Simulation summary

ordered In0.4Al0.6As in R-3m, No. 166 | MACE-MPA-0 (machine-learned potential) | shear modulus (Hill average): 31.17 GPa | Young's modulus (Hill average): 81.87 GPa | elastic constant C11: 113.8 GPa | elastic constant C12: 48.57 GPa | elastic constant C13: 56.55 GPa | elastic constant C33: 107.4 GPa
ordered Ba0.5Sr0.5AuSi2P3 in Pm, No. 6 | SevenNet-0 (machine-learned potential) | shear modulus (Hill average): 10.11 GPa | Young's modulus (Hill average): 27.45 GPa | highest zone-centre vibration of the computed cell: 474.6 cm⁻¹ | energy of mixing from BaAuSi2P3 and SrAuSi2P3 in the P21/m structure: 2.225 meV/atom | Poisson's ratio (Hill average): 0.357 | longitudinal speed of sound in a polycrystal: 3.158 km/s
TaPtCu in P-6m2, No. 187 | MACE-MPA-0 (machine-learned potential) | shear modulus (Hill average): 74.27 GPa | Young's modulus (Hill average): 201.7 GPa | elastic constant C11: 379.2 GPa | elastic constant C12: 203.9 GPa | elastic constant C13: 127.5 GPa | elastic constant C33: 449.8 GPa
Ni2Pd5 in C2/m, No. 12 | MACE-MPA-0 (machine-learned potential) | shear modulus (Hill average): 55.41 GPa | Young's modulus (Hill average): 149.2 GPa | Poisson's ratio (Hill average): 0.346 | longitudinal speed of sound in a polycrystal: 4.673 km/s | transverse speed of sound in a polycrystal: 2.265 km/s | elastic Debye temperature: 312.5 K
Pd7Fe in Fm-3m, No. 225 | MACE-MPA-0 (machine-learned potential) | shear modulus (Hill average): 64.70 GPa | Young's modulus (Hill average): 171.1 GPa | elastic constant C11: 206.7 GPa | elastic constant C12: 136.9 GPa | elastic constant C44: 97.69 GPa | Poisson's ratio (Hill average): 0.322
Pd2NiSiGe2 in P-4m2, No. 115 | MACE-MPA-0 (machine-learned potential) | shear modulus (Hill average): 29.78 GPa | Young's modulus (Hill average): 82.88 GPa | elastic constant C11: 146.7 GPa | elastic constant C12: 136.1 GPa | elastic constant C13: 103.2 GPa | elastic constant C33: 168.4 GPa
ordered Sr4Te0.5Se2.5 in C2/m, No. 12 | PET-OMAD-S (machine-learned potential) | shear modulus (Hill average): 19.32 GPa | Young's modulus (Hill average): 47.89 GPa | highest zone-centre vibration of the computed cell: 168.2 cm⁻¹ | energy of mixing from Sr4Te3 and Sr4Se3 in the R-3m structure: 8.792 meV/atom | Poisson's ratio (Hill average): 0.240 | longitudinal speed of sound in a polycrystal: 3.665 km/s
Hf4GaPb in I422 | MACE-MPA-0 (machine-learned potential) | shear modulus (Hill average): 46.26 GPa | Young's modulus (Hill average): 121.8 GPa | elastic constant C11: 163.9 GPa | elastic constant C12: 110.8 GPa | elastic constant C13: 69.49 GPa | elastic constant C33: 171.8 GPa